Computed values

Formula & Symmetry & Theory & Result \\
\hline
RuSbAs & Pmn21 & DFT (r2SCAN) & m_e* 0.74 m₀ \\
ZrNiGa₅ & P4/mmm, No. 123 & DFT (r2SCAN) & C11 193 GPa; C12 45.0 GPa; C13 86.2 GPa; C33 180 GPa; C44 32.5 GPa; C66 50.4 GPa \\